Calculated properties

compound; space group; case; theory; remark; result
(11-20)-oriented InGa4PAs4 surface; R3m, rhombohedral; 6.0 Å thin film; DFT-r2SCAN; -; CBM depth below vacuum 4.70 eV
a-Ge7As16Se77 (at.%); -; -; r2SCAN with HSE06's shift; "a learned potential made the glass; this method failed a lab check: Tauc gap, between like materials"; theoretical Tauc gap 1.53 eV